Crystal	Space group	Method	Isotropically averaged refractive index n(λ → ∞)	Birefringence Δn (n_e − n_o)
NaHf2N3	P-3m1	PBEsol	2.745	-0.769